DFT results

[r²SCAN+U] Cr3O8RbTe (C2/m, monoclinic): magnetic moment per atom = 0.00 μB per atom
[r²SCAN+rVV10] AsCl3Mg3 (Pm-3m, cubic): magnetic moment per atom = 0.00 μB per atom
[r²SCAN+rVV10] SrHg2IF (P4/nmm): magnetic moment per atom = 0.00 μB per atom
[r2SCAN] AsSbTh (I4/mmm, tetragonal): magnetic moment per atom = 0.00 μB per atom